Simulation summary

PBEsol gives WTlO4 in Cmmm, orthorhombic a reflectance at 589 nm of 24.52 %, a real part of the complex refractive index at 589 nm of 2.623, an imaginary refractive index (589 nm) of 0.879, a real part of the complex refractive index at 193 nm of 1.405 and an imaginary refractive index (193 nm) of 1.037.

HSE06 gives tetragonal tungstia in P4/ncc, tetragonal (+0.75% strain applied along the [001] axis) (remark: doubtful) a reflectance at 589 nm of 20.84 % and an imaginary refractive index (589 nm) of 0.000.